r2SCAN+rVV10 gives triclinic Hg2Se2Br (P-1) an electron occupation of the 5d subshell per mercury atom of 9.9, an occupied Hg 5d band centre relative to the VBM of -6.53 eV, an electron occupation of the 4p subshell per selenium atom of 4.5, an occupied Se 4p band centre relative to the VBM of -2.77 eV, an electron occupation of the 4p subshell per bromine atom of 5.7 and an occupied Br 4p band centre relative to the VBM of -1.98 eV. r2SCAN+rVV10 gives monoclinic SnSb7 (Pm) an electron occupation of the 5p subshell per antimony atom of 3.2 and a centroid of the occupied Sb 5p PDOS (E_F = 0) of -3.16 eV. r2SCAN meta-GGA gives Heusler InPd2Lu an electron occupation of the 5d subshell per lutetium atom of 2.0, a centroid of the occupied Lu 5d PDOS (E_F = 0) of -3.04 eV, an electron occupation of the 4f subshell per lutetium atom of 14, a centroid of the occupied Lu 4f PDOS (E_F = 0) of -4.93 eV, an electron occupation of the 4d subshell per palladium atom of 9.3 and a centroid of the occupied Pd 4d PDOS (E_F = 0) of -3.30 eV. r2SCAN meta-GGA gives orthorhombic InTa5 (Cmmm) an electron occupation of the 5d subshell per tantalum atom of 4.0, a centroid of the occupied Ta 5d PDOS (E_F = 0) of -1.85 eV, an electron occupation of the 5s subshell per indium atom of 1.0, a centroid of the occupied In 5s PDOS (E_F = 0) of -6.67 eV, an electron occupation of the 5p subshell per indium atom of 2.5 and a centroid of the occupied In 5p PDOS (E_F = 0) of -2.94 eV.